Calculated properties

PBEsol run on InBN2 (P-4m2) finished: calculated min. direct gap = 0.802 eV
GW (G0W0@PBE) run on rock-salt CaTe (Fm-3m) finished: calculated min. direct gap = 4.013 eV